With r²SCAN + SOC, we obtain for Cu2 K2 S4 Th1 (C2/m, monoclinic) (remark: The undoped crystal's own electrons and holes change the coefficient by 10 μV/K or more up to 10¹⁸ per cm³ at 900 K, and the second set's often at heavier doping and lower temperature too. Those values hang on the gap, and on giving electrons and holes the same relaxation time. r2SCAN usually makes a gap too narrow. HSE06 gives these bands a gap of 1.95 eV) an intrinsic Seebeck coefficient at 600 K of -182 μV K⁻¹ and an intrinsic Seebeck coefficient at 900 K of -148 μV K⁻¹. Calculations on La1 Np1 Rb2 Se4 (P2/m, monoclinic) with r²SCAN+rVV10 yield a Vzz(La) of 4.63 ×10²¹ V/m², a η of the EFG at La of 0.17, a La quadrupolar coupling magnitude of 23.1 MHz and a highest ν_NQR(La) of 4.93 MHz. Calculations on ordered Cs0.2Rb0.2Li0.6Br (Cm, monoclinic) with PBEsol yield a total (electronic + ionic) dielectric constant of 8.5. Calculations on B1 Pd4 Sn1 (Cmc2_1, orthorhombic) with r2SCAN yield an intraband plasma frequency of 4.07 eV, a root mean square (RMS) electron velocity on the Fermi surface of 5.13 ×10⁵ m/s, a λ × ρ0 of 16.4 ×10⁻¹⁶ Ω m², a smallest intraband plasma frequency of 3.48 eV, a maximum Drude plasma frequency of 4.84 eV and a ρ0λ along the best axis of 12.5 ×10⁻¹⁶ Ω m².